{"compound": "AgNbO3", "space_group": "R-3", "method": "r2SCAN", "cell volume V (hexagonal axes) [Å³]": 405.0, "number of formula units Z": 6}
{"compound": "Pb2SeTe", "space_group": "Pmn21, no. 31", "method": "r²SCAN+rVV10", "volume of the conventional unit cell [Å³]": 255.5, "number of formula units Z": 2}
{"compound": "Al2PO5", "space_group": "P-1, no. 2", "method": "SevenNet-l3i5+D3(BJ) (machine-learned potential)", "unit-cell volume [Å³]": 158.3, "number of atoms in the cell": 16}
{"compound": "Ca3In11", "space_group": "Immm", "method": "r2SCAN", "cell volume V [Å³]": 757.7, "number of atoms in the cell": 28, "volume per atom [Å³]": 27.06}
{"compound": "TlPbPrBr6", "space_group": "P-31c, no. 163", "method": "r²SCAN+rVV10", "conventional cell volume [Å³]": 689.2, "number of formula units Z": 2, "volume per atom [Å³]": 38.29}
{"compound": "perovskite NdScO3", "method": "HSE06+D3", "volume of the conventional unit cell (20 atoms) [Å³]": 251.8}
{"compound": "M'-type YTaO4", "method": "SevenNet-l3i5 (machine-learned potential)", "volume of the unit cell [Å³]": 152.4, "number of atoms in the cell": 12}
{"compound": "Cs2PbSnI6", "space_group": "P4/mmm, no. 123", "method": "r²SCAN+rVV10", "cell volume V [Å³]": 480.1, "number of atoms in the cell": 10}
{"compound": "Mg3HgSe2Te2", "space_group": "R3m", "method": "B1WC", "unit cell volume (hexagonal axes) [Å³]": 711.2, "number of formula units Z": 3, "volume per atom [Å³]": 29.63}
{"compound": "Ba4La2Fe3GaO12F2", "space_group": "P4mm, no. 99", "method": "r²SCAN+U", "unit cell volume [Å³]": 339.4, "number of atoms in the cell": 24}
{"compound": "Cs2TeSe2", "space_group": "Cmc21", "method": "r²SCAN+rVV10", "conventional cell volume (Z = 4) [Å³]": 769.6, "volume per atom [Å³]": 38.48}
{"compound": "GeH3BCl5NSi", "space_group": "P21/m", "method": "r²SCAN+D3(BJ)", "unit cell volume [Å³]": 475.4, "number of formula units Z": 2, "volume per atom [Å³]": 19.81}